{"compound": "Fr2NaCmBr6", "space_group": "Fm-3m", "method": "r2SCAN+rVV10", "isochoric heat capacity (50 K) [k_B per atom]": 1.98, "isochoric heat capacity (100 K) [k_B per atom]": 2.59, "isochoric heat capacity (200 K) [k_B per atom]": 2.87, "isochoric heat capacity (298 K) [k_B per atom]": 2.95, "isochoric heat capacity (600 K) [k_B per atom]": 2.98, "isochoric heat capacity (1000 K) [k_B per atom]": 2.99}
{"compound": "InMgYS4", "space_group": "Imma", "method": "r2SCAN meta-GGA", "isochoric heat capacity (50 K) [J/(mol K)]": 39.2, "isochoric heat capacity (100 K) [J/(mol K)]": 93.8, "isochoric heat capacity (200 K) [J/(mol K)]": 144.2, "isochoric heat capacity (298 K) [J/(mol K)]": 159.6, "isochoric heat capacity (600 K) [J/(mol K)]": 170.8, "isochoric heat capacity (1000 K) [J/(mol K)]": 172.9}
{"compound": "hexagonal GaPtMn", "method": "r2SCAN meta-GGA", "isochoric heat capacity (50 K) [J/(mol K)]": 27.6, "isochoric heat capacity (100 K) [J/(mol K)]": 52.5, "isochoric heat capacity (200 K) [J/(mol K)]": 67.5, "isochoric heat capacity (298 K) [J/(mol K)]": 71.4, "isochoric heat capacity (600 K) [J/(mol K)]": 74.1, "isochoric heat capacity (1000 K) [J/(mol K)]": 74.4}
{"compound": "gamma-TiH", "space_group": "P42/mmc", "method": "r2SCAN meta-GGA", "isochoric heat capacity (50 K) [J/(mol K)]": 4.2, "isochoric heat capacity (100 K) [J/(mol K)]": 13.4, "isochoric heat capacity (200 K) [J/(mol K)]": 21.0, "isochoric heat capacity (298 K) [J/(mol K)]": 24.6, "isochoric heat capacity (600 K) [J/(mol K)]": 35.6, "isochoric heat capacity (1000 K) [J/(mol K)]": 43.2}
{"compound": "BaBi2Nb2O9 (barium bismuth niobate)", "space_group": "Cmc21", "method": "r2SCAN meta-GGA", "isochoric heat capacity (50 K) [J/(mol K)]": 62, "isochoric heat capacity (100 K) [J/(mol K)]": 137, "isochoric heat capacity (200 K) [J/(mol K)]": 234, "isochoric heat capacity (298 K) [J/(mol K)]": 281, "isochoric heat capacity (600 K) [J/(mol K)]": 328, "isochoric heat capacity (1000 K) [J/(mol K)]": 342}
{"compound": "ZnTm2S4", "space_group": "Pnma", "method": "r2SCAN meta-GGA", "isochoric heat capacity (50 K) [J/(mol K)]": 47.6, "isochoric heat capacity (100 K) [J/(mol K)]": 99.4, "isochoric heat capacity (200 K) [J/(mol K)]": 146.3, "isochoric heat capacity (298 K) [J/(mol K)]": 160.3, "isochoric heat capacity (600 K) [J/(mol K)]": 170.8, "isochoric heat capacity (1000 K) [J/(mol K)]": 173.6}
{"compound": "FePt2O6", "space_group": "P-31m", "method": "r2SCAN meta-GGA", "isochoric heat capacity (50 K) [J/(mol K)]": 22.5, "isochoric heat capacity (100 K) [J/(mol K)]": 63.9, "isochoric heat capacity (200 K) [J/(mol K)]": 128.7, "isochoric heat capacity (298 K) [J/(mol K)]": 167.4, "isochoric heat capacity (600 K) [J/(mol K)]": 207.0, "isochoric heat capacity (1000 K) [J/(mol K)]": 217.8}
{"compound": "Co2SrGe2", "space_group": "I4/mmm", "method": "r2SCAN meta-GGA", "isochoric heat capacity (50 K) [J/(mol K)]": 33.5, "isochoric heat capacity (100 K) [J/(mol K)]": 77.5, "isochoric heat capacity (200 K) [J/(mol K)]": 108.5, "isochoric heat capacity (298 K) [J/(mol K)]": 117.0, "isochoric heat capacity (600 K) [J/(mol K)]": 122.5, "isochoric heat capacity (1000 K) [J/(mol K)]": 124.0}
{"compound": "ScYBa2S5", "space_group": "Cmc21", "method": "r2SCAN+rVV10", "isochoric heat capacity (50 K) [J/(mol K)]": 61.2, "isochoric heat capacity (100 K) [J/(mol K)]": 134.1, "isochoric heat capacity (200 K) [J/(mol K)]": 191.7, "isochoric heat capacity (298 K) [J/(mol K)]": 207.9, "isochoric heat capacity (600 K) [J/(mol K)]": 220.5, "isochoric heat capacity (1000 K) [J/(mol K)]": 223.2}
{"compound": "BeZnTe2", "space_group": "Pmn21", "method": "r2SCAN+rVV10", "isochoric heat capacity (50 K) [J/(mol K)]": 32.4, "isochoric heat capacity (100 K) [J/(mol K)]": 58.8, "isochoric heat capacity (200 K) [J/(mol K)]": 81.2, "isochoric heat capacity (298 K) [J/(mol K)]": 89.6, "isochoric heat capacity (600 K) [J/(mol K)]": 96.8, "isochoric heat capacity (1000 K) [J/(mol K)]": 98.8}
{"compound": "GaMg2AgS4", "space_group": "I-42m", "method": "r2SCAN meta-GGA", "isochoric heat capacity (50 K) [J/(mol K)]": 48.8, "isochoric heat capacity (100 K) [J/(mol K)]": 99.2, "isochoric heat capacity (200 K) [J/(mol K)]": 156.8, "isochoric heat capacity (298 K) [J/(mol K)]": 177.6, "isochoric heat capacity (600 K) [J/(mol K)]": 193.6, "isochoric heat capacity (1000 K) [J/(mol K)]": 197.6}
{"compound": "CuYBaTe3", "space_group": "Cmcm", "method": "r2SCAN+rVV10", "isochoric heat capacity (50 K) [J/(mol K)]": 78.6, "isochoric heat capacity (100 K) [J/(mol K)]": 123.0, "isochoric heat capacity (200 K) [J/(mol K)]": 142.2, "isochoric heat capacity (298 K) [J/(mol K)]": 146.4, "isochoric heat capacity (600 K) [J/(mol K)]": 148.8, "isochoric heat capacity (1000 K) [J/(mol K)]": 149.4}